[HSE06+D3] HfS4Se2SnTi (Cm): volume of the conventional unit cell = 417.4 Å³, number of formula units Z = 2
[LDA] InN4ScY2 (C2/m): unit cell volume = 204.2 Å³, number of formula units Z = 2
[rVV10] AlAsIn3Sb3 (Amm2): unit cell volume = 537.8 Å³, number of formula units Z = 2
[PET-OMAD-S (machine-learned potential)] K4LiCuAsBi (Cm): cell volume V = 500.8 Å³, number of formula units Z = 2
[r²SCAN] HfLuN2 (P4/mmm): unit cell volume = 49.04 Å³, number of formula units Z = 1
[PBEsol] NiRhCuAl (Pmm2): unit cell volume (4 atoms) = 49.00 Å³
[optB86b-vdW] PbBr2 (Cmce): cell volume V (Z = 4) = 427.6 Å³
[r2SCAN+rVV10] Bi6Ca2Sn (C2/m): unit cell volume (18 atoms) = 555.8 Å³
[r²SCAN] O12SnSr4W2 (R-3): cell volume V (hexagonal axes, Z = 3) = 743.3 Å³
[HSE06+D3] NbOI2 (C2/m): cell volume = 437.4 Å³, number of formula units Z = 4
[MACE-MPA-0 (machine-learned potential)] Ni4ScTi (F-43m): conventional cell volume = 313.9 Å³, number of atoms in the cell = 24
[r²SCAN] C3CrTaTi (Imm2): conventional cell volume = 122.5 Å³, number of formula units Z = 2
[HSE06] TiW2CN2 (P3m1): unit cell volume = 60.11 Å³, number of atoms in the cell = 6
[r2SCAN+rVV10] COTa2 (P4/mmm): cell volume (4 atoms) = 44.05 Å³
[r²SCAN] FSSr (C2/m): unit cell volume = 234.7 Å³, number of formula units Z = 4
[optB88-vdW] Al3Ni2W (P4/mmm): conventional cell volume (Z = 1) = 78.83 Å³
[r2SCAN+rVV10] P2S6Sn2 (R-3): unit-cell volume (hexagonal axes, 30 atoms) = 721.8 Å³
[r2SCAN+rVV10] TlRhTe2 (R-3m): unit cell volume (hexagonal axes) = 315.4 Å³, number of atoms in the cell = 12
[LDA] BaS2Sn (P21/c): conventional cell volume = 437.1 Å³, number of atoms in the cell = 16
[OFR2] B4MgMn2W (Pmmm): cell volume (Z = 1) = 76.63 Å³
[PBEsol] SeZn: conventional cell volume = 178.4 Å³, number of formula units Z = 4
[r²SCAN] Al4As3P (Pmm2): cell volume V = 177.9 Å³, number of formula units Z = 1, volume per atom = 22.23 Å³
[SevenNet-0 (machine-learned potential)] N3O4Sc3Ti2 (I-4m2): unit cell volume (Z = 2) = 275.0 Å³, volume per atom = 11.46 Å³
[r²SCAN] C4Lu3Ni (Immm): conventional cell volume = 198.2 Å³, number of atoms in the cell = 16
[r2SCAN+rVV10] NaVMoO6 (P1): conventional cell volume (Z = 1) = 107.9 Å³, volume per atom = 11.99 Å³
[PBE] AgInY2Zn8 (Pmmm): unit cell volume = 223.6 Å³, number of formula units Z = 1
[MS-B86bl] LaCu2P2 (I4/mmm): volume of the conventional unit cell = 168.2 Å³, number of formula units Z = 2
[r²SCAN] Cu2HfTi (Pmmn): cell volume V = 124.2 Å³, number of atoms in the cell = 8, volume per atom = 15.52 Å³
[PET-OMAD-S (machine-learned potential)] AsBrSr2 (R-3m): cell volume (hexagonal axes, Z = 3) = 383.0 Å³
[r²SCAN] Li4SSe (R-3m): volume of the unit cell (hexagonal axes) = 296.9 Å³, number of atoms in the cell = 18
[r²SCAN] SbSe3 (P4/mmm): unit cell volume = 97.04 Å³, number of formula units Z = 1, volume per atom = 24.26 Å³
[r²SCAN] Sr2La2O5 (C2/m): cell volume (18 atoms) = 310.5 Å³